crystal & space group & system & theory & remark & result & lab value \\
\hline
orthorhombic Ga$_{2}$TaAsO$_{8}$ & Cmmm & -1.2% biaxial strain in the (010) plane & EV93 & - & mean electronic relative permittivity 4.561; long-wavelength refractive index (mean over directions) 2.135 & - \\
Zr3Ni6Al2 & Im-3m & - & DFT-r2SCAN & - & volume 14.2 Å³/atom & - \\
orthorhombic indium oxide hydroxide & Pmn2$_{1}$ & at 600 K & DFT-r2SCAN & - & cubic forces at classical thermal displacements percent of harmonic 27; four phonon percent of heat carrying phonons scattering 9; tunnelling percent of conductivity 4 & - \\
monoclinic RbMnW$_{2}$O$_{8}$ & C2/m & - & r2SCAN+U & - & Curie Weiss temperature -18 K & - \\
Y2PtGa10 & I4/mmm & - & DFT-r2SCAN & - & energy of formation -0.49 eV/atom & - \\
monoclinic BiMg$_{4}$Al$_{3}$Cr$_{4}$S$_{16}$ & P2/m & - & DFT-r2SCAN & - & energy of formation -1.21 eV/atom & - \\
HfCo3Si2 & P6/mmm & - & DFT-r2SCAN & - & mean Bader basin volume (Hf) 13.3 Å³; mean Bader basin volume (Co) 12.8 Å³; mean Bader basin volume (Si) 11.4 Å³ & - \\
tetragonal AgZn$_{2}$AlO$_{4}$ & I$\bar{4}$2m & at 600 K & DFT-r2SCAN & - & lattice thermal conductivity 2.0 W/(m K); isotopically pure lattice thermal conductivity 2.0 W/(m K); lattice thermal conductivity in 100 nm grains 1.8 W/(m K); lattice thermal diffusivity 0.62 mm²/s; isochoric heat capacity 3.17 MJ/(m³ K); heat capacity weighted anharmonic linewidth percent of frequency 5.8 & - \\
PdSnSe3 & P21/m & sheet, 1 layer & optB88-vdW & - & cleavage energy 0.40 J/m2 & - \\
monoclinic InGa$_{5}$Te$_{3}$Se$_{3}$ & Cm & +0.5% biaxial strain in the (001) plane & r2SCAN+D3(BJ) & - & mean electron mass 0.27 m_e & - \\
BaC2O4 & P-1 & - & DFT-r2SCAN & - & electron mass (at 25° from [10−1]) 3.4 m_e; electron mass (at 19° from [101]) 5.3 m_e; electron mass (at 7° from b) 8.1 m_e & - \\
Sm3AlC & Pm-3m & - & DFT-r2SCAN & - & elastic constant (C11) 152 GPa; elastic constant (C12) 34.0 GPa; elastic constant (C44) 53.3 GPa & - \\
monoclinic chromic chloride & - & - & HSEsol & - & energy of formation -1.48 eV/atom & formation enthalpy -560 kJ/mol (monoclinic) \\
tetragonal Nb$_{2}$Fe$_{3}$Al & P4/mmm & - & PBEsol+DMFT & - & largest lasting moment of a d shell in the paramagnet 0.863 μB; largest instantaneous moment of a d shell 1.862 μB; mass enhancement of the quasiparticles 1.923 & - \\
trigonal BaSrV$_{4}$N$_{8}$ & P$\bar{3}$1m & - & DFT-r2SCAN & without LO-TO splitting & top optical phonon 991 cm-1 & - \\
Li2SrSnS4 & I-42m & - & DFT-r2SCAN & - & vibrational free energy (50 K) 40 meV/atom; vibrational free energy (100 K) 36 meV/atom; vibrational free energy (200 K) 20 meV/atom; vibrational free energy (298 K) -5 meV/atom; vibrational free energy (600 K) -126 meV/atom; vibrational free energy (1000 K) -344 meV/atom & - \\